Simulation summary

When Ba2MnSnO6 (space group Fm-3m) is calculated with r2SCAN+U, the formation energy per atom is -2.47 eV per atom.

When In2CrSnBr6 (space group P-1) is calculated with r2SCAN+U+rVV10, the formation energy per atom is -0.79 eV per atom.

We ran r2SCAN+U on vanadium dioxide (space group P1) and found that its formation energy per atom is -2.43 eV per atom. As measured, VO2 (P21/c) has a formation enthalpy of -716.1 kJ/mol (298 K).

We ran DFT-r2SCAN on Ba2Cu(BO3)2 (space group C2/m) and found that its formation energy per atom is -2.59 eV per atom.

When La4Ni3Pd (space group Pmm2) is calculated with DFT-r2SCAN, the formation energy per atom is -0.40 eV per atom.

We ran r2SCAN+U on Zn3MoO4 (space group P42/mmc) and found that its formation energy per atom is -1.61 eV per atom.

When C8H5BrN4 (space group P21/c) is calculated with r2SCAN+rVV10, the formation energy per atom is 0.09 eV per atom.

When NaAmP2S6 (space group P-1) is calculated with DFT-r2SCAN, the formation energy per atom is -0.98 eV per atom.